Computed values

r2SCAN+rVV10 gives Sr3P2 (Ia-3) (at 600 K) a median speed (heat carriers) of 2.0 km/s.